First-principles data

At the r2SCAN+rVV10 level, KRuH$_2$Cl$_8$ [P$\bar{1}$] shows a maximum sphere-projected spin moment of 1.74 μ_B.

At the r2SCAN+U level, VSbF$_5$ [C2/c] shows a maximum sphere-projected spin moment of 2.24 μ_B, an average spin splitting in the highest 1 eV of occupied states of 0.004 eV, a mean spin splitting ⟨ΔE$_s$⟩ of the empty bands (lowest 1 eV) of 0.022 eV and an energy difference E$_{non}$-AM − E$_{AM}$ between the most stable non-altermagnetic and altermagnetic orders of -0.1 meV per magnetic atom.

At the r2SCAN+U+rVV10 level, MgV$_3$I$_8$ [C2/m] shows a maximum sphere-projected spin moment of 2.70 μ_B.

According to r2SCAN, Sr$_2$MgRhO$_6$ [I4/m] has a maximum sphere-projected spin moment of 1.21 μ_B.